Crystal	Space group	Theory	Remark	Formation energy [eV/atom]
Pt3Zr2Hf3	No. 193	r2SCAN	-	-0.91
AlCo2Ta	No. 123	PBEsol	-	-0.41
Zn11YGe	No. 12	r2SCAN	-	-0.14
AmOI	No. 129	r2SCAN+rVV10	-	-2.59
HgPb4SnSe6	No. 5	PET-MAD-S 1.6 (machine-learned potential)	-	-0.54
Sc3Ge	No. 63	r2SCAN	-	-0.56
Mn9W2Hf	No. 166	r2SCAN	-	0.12
PdCe2Si3	No. 191	r2SCAN	-	-0.93
Cd3Pb2SeTe4	No. 107	LDA	doubtful: it includes the strain energy of another functional's geometry	-0.26
Cu8InSn2	C2/m	PBEsol	-	0.06
TiK2TeS2	No. 63	r2SCAN+rVV10	-	-1.47
SnZn6Y2	No. 164	PBEsol	-	-0.34